compound	symmetry	method	remark	result
Pt<sub>3</sub>Fe<sub>2</sub>VTi<sub>6</sub>N<sub>3</sub>	C2/m	PBEsol	doubtful: it relaxed to a cell whose proportions differ from the given one's by over 8%	unit-cell volume 371.1 Å³; number of formula units Z 2
CdZn<sub>2</sub>S<sub>3</sub>	Cmc2<sub>1</sub>	LDA	-	cell volume (24 atoms) 490.4 Å³
ferruccite (sodium fluoborate)	-	MACE-MPA-0 (machine-learned potential)	-	unit cell volume 306.3 Å³; number of formula units Z 4
silicon(IV) sulfide (SiS<sub>2</sub>)	P6<sub>2</sub>22	PET-OMAD-S+D3(BJ) (machine-learned potential)	-	unit cell volume 226.9 Å³; number of formula units Z 3; volume per atom 25.22 Å³
TlPdMg<sub>4</sub>	I422	PBEsol	-	conventional cell volume 251.4 Å³; number of atoms in the cell 12
Ni<sub>2</sub>TaP<sub>2</sub>	P-3m1	HSE06	-	unit-cell volume 66.58 Å³; number of atoms in the cell 5
PdNdAs	P6<sub>3</sub>/mmc	r2SCAN	-	unit cell volume 128.8 Å³; number of formula units Z 2; volume per atom 21.47 Å³
AgGeSiAs<sub>3</sub>	Cm	HSE06	-	unit cell volume (Z = 2) 277.1 Å³; volume per atom 23.09 Å³
Hg<sub>2</sub>OS	P-1	r²SCAN+rVV10	-	volume of the unit cell 717.8 Å³; number of formula units Z 8
GaIn<sub>3</sub>PAs<sub>3</sub>	P1	PET-MAD-S 1.6 (machine-learned potential)	-	cell volume 210.4 Å³; number of formula units Z 1
SrTlAsO<sub>4</sub>	P2<sub>1</sub>2<sub>1</sub>2<sub>1</sub>	r2SCAN	-	cell volume 443.0 Å³; number of atoms in the cell 28
Sc<sub>2</sub>YSrSi<sub>2</sub>S<sub>2</sub>	Pmmn	r2SCAN	-	cell volume V 335.8 Å³; number of formula units Z 2
MoTaC<sub>2</sub>	P4/mmm	AM05	-	unit cell volume (Z = 1) 42.19 Å³
Mo<sub>2</sub>BaO<sub>6</sub>	Cmce	r2SCAN	-	unit cell volume 1004 Å³; number of atoms in the cell 72; volume per atom 13.95 Å³
Ru<sub>5</sub>Fe<sub>11</sub>	P4/mmm	r2SCAN	-	volume of the conventional unit cell (16 atoms) 202.1 Å³
AuScGe	P6<sub>3</sub>mc	r²SCAN+rVV10	-	volume of the unit cell 110.5 Å³; number of formula units Z 2
SnTi<sub>2</sub>CaO<sub>6</sub>	Amm2	PBEsol	-	conventional cell volume (20 atoms) 251.6 Å³
PtMo<sub>2</sub>Ti<sub>3</sub>	P4/mmm	TM	-	unit cell volume (6 atoms) 93.37 Å³; volume per atom 15.56 Å³
BiSnIn<sub>2</sub>Ag	P3m1	rVV10	-	unit cell volume (Z = 1) 147.2 Å³
In4SbBi3	Amm2	PBEsol	-	conventional cell volume (16 atoms) 461.7 Å³
CuAu-ordered GaAlN2	P-4m2	MACE-MPA-0 (machine-learned potential)	-	unit cell volume (4 atoms) 44.62 Å³
Rh<sub>4</sub>MnHf<sub>5</sub>	P4/mmm	PBEsol	-	unit cell volume 165.0 Å³; number of formula units Z 1; volume per atom 16.50 Å³
CaPb2O5	C2/c	r2SCAN	-	volume of the unit cell (Z = 4) 495.6 Å³
PaGeAs	I4/mmm	r2SCAN	-	conventional cell volume (12 atoms) 260.5 Å³; volume per atom 21.71 Å³